First-principles data

Compound, Space group, System, Method, Remark, Result, measured
NbSe2(0001) (P63/mmc)/Pd16S7(110) (I-43m) interface, -, -, r²SCAN+rVV10, -, shortest distance across 2.36 Å, -
SrP2, "P21/c, No. 14", -, HSE06 + spin-orbit coupling, -, undoped carriers of each sign (900 K) 1.4e+16 per cm³, -
La2SiBr2, "P-3m1, No. 164", -, HSE06+D3(BJ), -, calculated band gap 0.55 eV, -
Y4MgCu, "F-43m, No. 216", -, r²SCAN, -, mean Bader charge (Y) 0.96 e; mean Bader charge (Cu) -2.43 e, -
HgZn4Se2Te3, "R3m, No. 160", "(11-20) face, slab thickness = 8.5 Å", AM05, -, calculated smallest direct gap 1.681 eV, -
Co4Al11, P-1, -, r²SCAN, -, unscreened plasma energy of free electrons 3.23 eV; least unscreened plasma energy over polarisations 2.53 eV; lowest plasmon 18.55 eV; sunlight absorbed by an opaque piece 46 %; daylight through a 10 nm film 21 %; width of hyperbolic range 0.00 eV, -
LaInSe3, "P21/m, No. 11", fixed YInSe3 cell, r²SCAN, without LO-TO splitting, top optical phonon 269 cm⁻¹, -
Hf2Fe3Co, R-3m, -, r²SCAN, -, colour CIELAB (L*) 82; colour CIELAB (a*) -1; colour CIELAB (b*) 4; colour CIELAB (C*) 4, -
Sr2Cu3AgGa4, P-4m2, -, r²SCAN, -, resistivity times mean free path along worst axis 24.0 ×10⁻¹⁶ Ω m², -
Co4Ga3Ge, "R3, No. 146", -, r²SCAN, -, resistivity times mean free path along worst axis 21.5 ×10⁻¹⁶ Ω m²; spin polarisation of current 47 %, -
Sr2NdSbO6, "P21/c, No. 14", calculated at 300 K, r²SCAN, -, lattice thermal conductivity within one 100 nm grain (a) 2.0 W/(m K); lattice thermal conductivity within one 100 nm grain (b) 2.0 W/(m K); lattice thermal conductivity within one 100 nm grain (c) 1.9 W/(m K), -
BaMn(CO3)2, "R-3, No. 148", "(01-12) face, O termination above C, O, O and BaMn, from the bulk band edges", HSE06, -, surface electron affinity 1.90 eV, -
rock salt InSe, "Fm-3m, No. 225", -, anisotropic Eliashberg theory in PBEsol, -, superconducting temperature by anisotropic Eliashberg theory 7.4 K, -
La4GeSb2, "I-42d, No. 122", -, r²SCAN+rVV10, -, elastic constant (C11) 102 GPa; elastic constant (C12) 35.7 GPa; elastic constant (C13) 20.9 GPa; elastic constant (C33) 93.1 GPa; elastic constant (C44) 23.0 GPa; elastic constant (C66) 28.3 GPa, -
MgH2P2O6·4H2O, "P-1, No. 2", -, r²SCAN+rVV10, -, elastic constant (C44) 28.4 GPa; elastic constant (C55) 15.9 GPa; elastic constant (C66) 7.8 GPa; elastic constant (C14) 4.2 GPa; elastic constant (C15) 1.2 GPa; elastic constant (C16) 7.2 GPa, -
SrRhO6Br, "P312, No. 149", -, revM11, -, calculated band gap 7.46 eV, -
Mo4SSe6Te, "Cm, No. 8", -, rev-vdW-DF2, -, volume 20.8 Å³ per atom, -
Ba3SrBi6Se13, "P21/m, No. 11", -, r²SCAN+rVV10, -, energy of formation -1.16 eV per atom, -
ordered Ba0.25Sr0.75O, "Cmmm, No. 65", "(010) face, Sr2O2 termination above BaSrO2, from the bulk band edges", r²SCAN, -, surface electron affinity 0.72 eV, -
Mg2ZrN2, P-3m1, -3% uniaxial strain along [0001], LDA (VWN), -, calculated band gap 0.00 eV, -
Ca5Si2As2, Cmce, -, r²SCAN+rVV10, -, energy of formation -0.97 eV per atom, -
luzonite-type Ga0.75Al0.25As, -, -, r²SCAN + spin-orbit coupling, -, valence split off energy 0.32 eV; valence spin splitting 0.00 meV; conduction spin splitting 0.00 meV, -
InO, "I4/mmm, No. 139", -, r²SCAN with HSE06 band edges, -, p type limit above valence band 0.70 eV; n type limit below conduction band -1.47 eV, -
CsBa2IO6, "R-3, No. 148", -, r²SCAN, -, energy above hull 77 meV/atom; cohesive energy 4.15 eV/atom; density 5.63 g/cm³; formation energy with spin-orbit coupling -1.834 eV/atom, -
In2GaAlTe4, "C2, No. 5", -, r²SCAN+rVV10, -, field gradient Vzz (Ga) -2.00 ×10²¹ V/m²; field gradient's asymmetry (Ga) 0.53; quadrupole coupling size (Ga) 8.26 MHz; highest NQR line (Ga) 4.32 MHz; field gradient Vzz (Al) -0.81 ×10²¹ V/m²; field gradient's asymmetry (Al) 0.67, -
chalcopyrite ZnSnAs2, I-42d, -, BEEF-vdW, -, isotropic shear modulus 29.5 GPa; isotropic Young's modulus 73.9 GPa; isotropic Poisson's ratio 0.251; elastic constant C11 75.3 GPa; elastic constant C12 36.4 GPa; elastic constant C13 36.2 GPa, Young's modulus 98 GPa
Al4SiO8, "C2/m, No. 12", calculated at 300 K, r²SCAN, -, lattice thermal conductivity within one 100 nm grain (a) 9.5 W/(m K); lattice thermal conductivity within one 100 nm grain (b) 28 W/(m K); lattice thermal conductivity within one 100 nm grain (c) 12 W/(m K), -
Pd3Bi2P, "Cmcm, No. 63", -, r²SCAN, -, field gradient Vzz (Bi) 24.8 ×10²¹ V/m²; field gradient's asymmetry (Bi) 0.29; quadrupole coupling size (Bi) 253 MHz; highest NQR line (Bi) 41.8 MHz; field gradient Vzz (P) -4.54 ×10²¹ V/m²; field gradient's asymmetry (P) 0.67, -
beta-GaS, -, Cl_S, r²SCAN+rVV10 with HSE06 band edges, -, unpaired electrons (charge +1) 0.00; unpaired electrons (charge 0) 1; unpaired electrons (charge -1) 0.00, -
CaPd4Sn2, "I4/mcm, No. 140", "(101) face, slab thickness = 11.6 Å", GGA-PBEsol, -, density of states within about 0.2 eV of the Fermi level 0.443 states/eV per atom, -
LaCuGaAl2, "Imm2, No. 44", -, r²SCAN, -, elastic constant (C11) 149 GPa; elastic constant (C12) 34.8 GPa; elastic constant (C13) 66.9 GPa; elastic constant (C22) 158 GPa; elastic constant (C23) 63.6 GPa; elastic constant (C33) 132 GPa, -
Ca3Al2Ge2, "C2/m, No. 12", -, r²SCAN, -, unscreened plasma energy of free electrons 3.05 eV; least unscreened plasma energy over polarisations 2.08 eV; lowest plasmon 12.86 eV; sunlight absorbed by an opaque piece 54 %; daylight through a 10 nm film 32 %; width of hyperbolic range 0.26 eV, -